Computed values

formula  space group  method  result
Zr2Fe  I4/mcm  LDA  conventional cell volume 209.5 Å³; number of formula units Z 4; volume per atom 17.46 Å³
Sn3Si5  I-42m  vdW-DF3-opt2  conventional cell volume 408.7 Å³; number of atoms in the cell 16
Al2La2BaGe2  Imm2, No. 44  r2SCAN  conventional cell volume 391.7 Å³; number of formula units Z 2; volume per atom 27.98 Å³
AlTa2  I4/mmm, No. 139  r2SCAN  conventional cell volume (Z = 2) 103.8 Å³
HfZnF6  Fm-3m, No. 225  PBE  conventional cell volume 538.6 Å³; number of atoms in the cell 32
Ga4AsPSb2  Pm, No. 6  MACE-MPA-0+D3(BJ) (machine-learned potential)  conventional cell volume 199.3 Å³; number of formula units Z 1
Au2Si3Bi  Pmma, No. 51  r2SCAN  conventional cell volume (72 atoms) 1556 Å³
NbTa2Ge2  P4/mbm, No. 127  PBEsol  conventional cell volume 163.2 Å³; number of formula units Z 2; volume per atom 16.32 Å³
GaBPAs  R3m  r²SCAN+D3(BJ)  conventional cell volume (hexagonal axes, Z = 3) 200.8 Å³
BaSrSSe  R3m, No. 160  PBEsol  conventional cell volume (hexagonal axes) 369.0 Å³; number of formula units Z 3
ScB3N4  P-43m, No. 215  r²SCAN+SOC  conventional cell volume (Z = 1) 62.38 Å³; volume per atom 7.798 Å³
Ba4CaZn  P4/mmm  r2SCAN  conventional cell volume 305.1 Å³; number of atoms in the cell 6; volume per atom 50.85 Å³
LiKGeCl6  F-43m, No. 216  HSE06  conventional cell volume 919.7 Å³; number of formula units Z 4; volume per atom 25.55 Å³
SrMgVN3  P21  r2SCAN  conventional cell volume 171.8 Å³; number of formula units Z 2
Sn3H12GaN  R3m, No. 160  rVV10  conventional cell volume (hexagonal axes) 732.8 Å³; number of formula units Z 3; volume per atom 14.37 Å³
AgIr  P4/nmm, No. 129  r2SCAN  conventional cell volume (80 atoms) 1246 Å³